Task: estimate the r2SCAN meta-GGA result for AgCd2GaO4 (space group Pmn2_1).
Answer: electron effective mass m* 0.17 m_0

Task: estimate the r²SCAN+rVV10 result for Ca(BF4)2 (space group C2/m).
Answer: electron effective mass m* 5.10 m_0

Task: estimate the r²SCAN+D3(BJ) result for Ga4Se3S (space group P6_3mc) (uniaxial strain ε = -2.4% along [1-100]).
Answer: electron effective mass m* 0.43 m_0

Task: estimate the r2SCAN meta-GGA result for NaScS2 (space group R3m).
Answer: electron effective mass m* 0.89 m_0

Q: What does r2SCAN meta-GGA give for Sr2BiInO6 (space group Pn-3)?
A: The electron effective mass m* is 0.37 m_0.

Q: What does r²SCAN+rVV10 give for LiAgTcBr6 (space group P-31c)?
A: The electron effective mass m* is 4.20 m_0.

Task: estimate the r²SCAN+U result for ZnNiSnO(PO4)2 (space group Pnma).
Answer: electron effective mass m* 0.47 m_0

Task: estimate the r2SCAN meta-GGA result for aragonite calcium carbonate (space group Pnma).
Answer: electron effective mass m* 1.10 m_0

Task: estimate the r²SCAN+U+rVV10 result for KPbMnCl5 (space group C2/c).
Answer: electron effective mass m* 3.40 m_0

Q: What does r2SCAN meta-GGA give for Al3B2As5 (space group Imm2)?
A: The electron effective mass m* is 0.31 m_0.

Task: estimate the DFT-LDA result for Mg2TaN3 (space group C2/c).
Answer: electron effective mass m* 0.56 m_0

Q: What does r²SCAN+U give for Tl3ZnMn2F9 (space group P-3m1)?
A: The electron effective mass m* is 0.50 m_0.

Task: estimate the r²SCAN+U result for Fe5Ti3O12 (space group P1).
Answer: electron effective mass m* 40.00 m_0

Task: estimate the r²SCAN+rVV10 result for Ba6As3Br2Cl (space group P-3m1).
Answer: electron effective mass m* 0.46 m_0

Q: What does DFT-LDA give for Rb2YScS4 (space group P-3m1)?
A: The electron effective mass m* is 0.72 m_0.

Task: estimate the r²SCAN+U result for K2Ni3PdF12 (space group R-3m).
Answer: electron effective mass m* 8.30 m_0

Q: What does HSE06+D3 give for hafnium trisulfide (HfS3) (space group P2_1/m) (uniaxial strain ε = -1.5% along [100])?
A: The electron effective mass m* is 0.59 m_0.

Q: What does r2SCAN meta-GGA give for Si2BAs (space group I-42d)?
A: The electron effective mass m* is 0.31 m_0.

Q: What does r²SCAN+rVV10 give for C16H18N2O9 (space group P1)?
A: The electron effective mass m* is 6.20 m_0.

Q: What does HSE06 hybrid DFT give for Tl3SbF6 (space group R3)?
A: The electron effective mass m* is 0.93 m_0.

Q: What does vdW-DF-cx give for BaSr2Mg6N6 (space group P-31m)?
A: The electron effective mass m* is 0.50 m_0.

Task: estimate the r²SCAN+rVV10 result for Sr2SnS3 (space group C2/c).
Answer: electron effective mass m* 0.38 m_0

Task: estimate the r2SCAN meta-GGA result for Ba2P2TeO9 (space group P-1).
Answer: electron effective mass m* 1.80 m_0

Q: What does r2SCAN meta-GGA give for Rb2(AsF6)Br (space group C2/m)?
A: The electron effective mass m* is 0.98 m_0.